DFT results

Compound, Space group, Case, Functional, Remark, Result
Sc₆PdIn₃, P2₁/m, -, DFT (r2SCAN), -, volume 22.1 Å³/atom
Fm3̄m barium sulfide (100) on a P2₁ ditellurium pentoxide (001) substrate, -, -, r2SCAN+rVV10, -, work of separation 0.71 J/m²; shortest distance across 2.53 Å; interface dipole -1.33 eV
Ti₇Sn₃O₂₀, Cmmm, -, DFT (r2SCAN), has imaginary modes; without LO-TO splitting, highest zone-center phonon frequency 794 cm-1
KAgSn2Cl6, P1, -, r2SCAN+rVV10, -, distance to the next valence band 0.34 eV
Sc₂Zr, R32, -, DFT (r2SCAN), -, magnon bandwidth 262 meV
TiV3O9, Cc, -, r2SCAN+U, -, lead of the best altermagnetic order over the best other -3.0 meV per magnetic atom
calcium monosilicide/cadmium sulfide (0001), -, -, DFT (r2SCAN), -, interface energy -1.11 J/m²
FeAgO₄, I4̄, +0.8% biaxial strain in the (100) plane, DFT (r2SCAN), -, net magnetic moment 0.18 μB/atom
ScZr₄Ni₅Sn₅, R3m, "neutral Zr monovacancy (VZr) (site 4 of 4), 45-atom cell, from the pure elements", hybrid DFT (HSE06), doubtful: it includes the strain energy of another functional's geometry, formation energy 5.47 eV
Cs₄IrS₂O₂, P1̄, -, WC, doubtful: it includes the strain energy of another functional's geometry, formation energy -1.01 eV/atom
Ni6SiAs, P4/mmm, -, DFT (r2SCAN), -, permittivity at 633 nm (ε1) -14; permittivity at 633 nm (ε2) 29
NiGa₂S₄ (nickel thiogallate), C2, -, DFT (r2SCAN), -, bulk over shear modulus 1.84; longitudinal sound speed 4.85 km/s; transverse sound speed 2.72 km/s; mean sound speed 3.03 km/s; Debye temperature 329 K; minimum lattice thermal conductivity 0.76 W/(m K)
MgHgTeSe, Cm, -, PET-MAD-S 1.6 (machine-learned potential), -, lowest optical phonon at the zone centre (negative if imaginary) 20.28 cm⁻¹
MgRh₂Si, Cmcm, "neutral Rh monovacancy (VRh), 24-atom cell, from the pure elements", DFT-PBEsol, -, formation energy 1.93 eV
Rb₂K₂BeAs₂, R3̄m, at 300 K, r2SCAN+rVV10, -, lattice thermal conductivity within one 100 nm grain (a) 0.93 W/(m K); lattice thermal conductivity within one 100 nm grain (b) 0.93 W/(m K); lattice thermal conductivity within one 100 nm grain (c) 0.87 W/(m K)
RbTlP, C2/m, -, PET-MAD-S 1.6 (machine-learned potential), -, lowest optical phonon at the zone centre (negative if imaginary) 50.99 cm⁻¹
NbMoPt₆, P4/mmm, -1% biaxial strain in the (001) plane, DFT-PBEsol, -, net magnetic moment 0.32 μB/atom
Li₆Au, Cmcm, -, DFT (r2SCAN), -, formation energy -0.22 eV/atom
ordered Hf₀.₂Zr₀.₈Zn, P4/mmm, -, DFT (r2SCAN), -, states at Fermi level with spin-orbit coupling 0.17 per eV per atom; cohesive energy with spin-orbit coupling 3.88 eV/atom
MgSc2VO6, P1, -, r2SCAN+U, -, electron density of states mass 7.9 m_e; effective density of conduction states at 300 K 5.6e+20 per cm³; distance to the next conduction band of its spin 0.04 eV; distance to the conduction bottom of the other spin 0.72 eV; hole mass 13 m_e; hole density of states mass 8.2 m_e
TaW₃, Immm, -, EAM (force field), -, lowest optical phonon at the zone centre (negative if imaginary) 117.4 cm⁻¹
YbRe₃O₁₂, P6₃/m, -, DFT (r2SCAN), -, site moments (Yb) 0.96 μB
ordered Y₂Sn₀.₅Ge₀.₅N, P6̄m2, -, DFT (r2SCAN), -, plasma frequency 3.69 eV; rms Fermi velocity 6.21 ×10⁵ m/s; resistivity times mean free path 23.6 ×10⁻¹⁶ Ω m²; lowest plasma frequency 1.26 eV; highest plasma frequency 4.43 eV; resistivity times mean free path along best axis 16.6 ×10⁻¹⁶ Ω m²
La₅RuSn₂, Pbam, Mössbauer hyperfine parameters of 99Ru, DFT (r2SCAN), -, isomer shift against Ru metal (Ru) 0.29 mm/s; quadrupole coupling (Ru) 1.26 mm/s; field gradient Vzz (Ru) 16.3 ×10²¹ V/m²; field gradient's asymmetry (Ru) 0.38